DFT results

Task: estimate the r²SCAN+rVV10 result for hexagonal SrPd5(10-10)/orthorhombic KCuO2(010).
Answer: minimum distance across the interface d_min 2.33 Å and potential step due to the interface dipole 1.08 eV

Q: What does r²SCAN+rVV10 give for cubic LaZn(111)/orthorhombic AlGaN2(010) [wurtzite (10-10)]?
A: The minimum distance across the interface d_min is 2.29 Å and the potential step due to the interface dipole is -1.04 eV.

Q: What does r²SCAN+rVV10 give for hexagonal NbB2(0001)/trigonal Si3N4(10-10)?
A: The minimum distance across the interface d_min is 2.00 Å and the potential step due to the interface dipole is -1.56 eV.